Simulation summary

## neodymium orthoborate in No. 62
DFT (r2SCAN) results
mean on site force constant (Nd): 193 N/m
mean on site force constant (B): 650 N/m
mean on site force constant (O): 314 N/m

## Cd2Pb2SSe3 in No. 156
hybrid DFT (HSE06) results
theoretical smallest direct gap: 2.096 eV

## M'-thulium tantalate, at 300 K
DFT (r2SCAN) results
frequency below which heat is carried in 100 nm grains (50%): 86 cm-1
frequency below which heat is carried in 100 nm grains (90%): 379 cm-1

## NaCuI2Br6 in No. 2
hybrid DFT (HSE06) results
theoretical band gap: 0.48 eV

## intermetallic Zr2PdGa8 in No. 123
DFT (r2SCAN) results
formation energy: -0.46 eV/atom

## BaCoCm2S5 in No. 140
DFT (r2SCAN) results
nearest neighbours (Co–S): 2.25 Å
nearest neighbours (Cm–S): 2.76 Å
nearest neighbours (Ba–S): 3.36 Å

## beryllium copper aluminum sulfide Be2CuAlS4 in No. 121
DFT-PBEsol results
lowest optical phonon at the zone centre (negative if imaginary): 125.7 cm⁻¹
mean electronic relative permittivity: 6.151
long-wavelength refractive index (mean over directions): 2.480
birefringence (extraordinary less ordinary index): 0.020

## K3MgCdBiO6 in No. 5
HSEsol results
remark: without LO-TO splitting
highest zone-center phonon: 563 cm-1

## C6H7BrN2O2 in No. 43
r2SCAN+rVV10 results
electron mass (along c): 3.1 m_e
electron mass (along b): 15 m_e

## manganese gallium iridium oxide MnGaIrO6 in No. 15, at 300 K
r2SCAN+U results
median speed (heat carriers along the best direction): 2.6 km/s
median lifetime (heat carriers along the best direction): 18 ps

## intermetallic Sr2MgGa4Sn3 in No. 115
DFT (r2SCAN) results
states at Fermi level with spin-orbit coupling: 0.31 per eV per atom

## HoB2C2 in No. 127
DFT (r2SCAN) results
mean Bader charge (Ho): 1.80 e
mean Bader charge (B): 1.73 e
mean Bader charge (C): -2.63 e

## Li6Cr2O7 in P-1
r2SCAN+U results
distance to the next valence band of its spin: 0.05 eV

## Mg3CrRh4 in P4/mmm
DFT (r2SCAN) results
elastic constant (C11): 212 GPa
elastic constant (C12): 109 GPa
elastic constant (C13): 107 GPa
elastic constant (C33): 202 GPa
elastic constant (C44): 91.3 GPa
elastic constant (C66): 91.4 GPa

## intermetallic Ta5Zr in No. 65, on the lattice of Ta5Nb
DFT-PBEsol results
density of states within about 0.2 eV of the Fermi level: 1.469 states/eV per atom

## TiBrI2 in No. 40, +3% uniaxial strain along [010]
DFT (LDA) results
remark: doubtful: the k-mesh, or the interpolation on it, may be too coarse
density of states within about 0.2 eV of the Fermi level: 1.162 states/eV per atom
spin polarisation near the Fermi level: 83.42 %
largest spin moment on one atom: 0.523 μB

## dimanganese nitride in No. 194, +3.6% biaxial strain in the (0001) plane
DFT (r2SCAN) results
lowest optical phonon at the zone centre (negative if imaginary): 165.6 cm⁻¹

## calcium lanthanum molybdenum oxide Ca2LaMoO6 in No. 2
r2SCAN+U results
hole mass (at 5° from [101]): 3.4 m_e
hole mass (at 9° from [110]): 11 m_e

## C7H8KNO3 in No. 14
r2SCAN+rVV10 results
hole mass (along c): 7.3 m_e
hole mass (along b): 18 m_e

## Sc2TeSe2 in Immm, interstitial Se
hybrid DFT (HSE06) results
remark: further charges may be stable
transition level above valence band (0/-1): 1.32 eV
transition level below conduction band (0/-1): 0.02 eV

## barium silver scandium telluride BaAgScTe3 in No. 11
r2SCAN+rVV10 results
rms displacement along one axis at 298 K (Ag): 0.140 Å
rms displacement along one axis at 298 K (Ba): 0.115 Å
rms displacement along one axis at 298 K (Sc): 0.108 Å
rms displacement along one axis at 298 K (Te): 0.107 Å

## intermetallic BaMgAgSn2 in No. 119
DFT (r2SCAN) results
volume: 28.0 Å³/atom

## MoVS2Se2 in No. 156, at 3 GPa
r2SCAN+D3(BJ) results
lowest optical phonon at the zone centre (negative if imaginary): 37.75 cm⁻¹

## rhombohedral molybdenum disulphide, sulfur 2p3/2 core state
hybrid DFT (HSE06) results
binding energy from the valence band top: 161.38 eV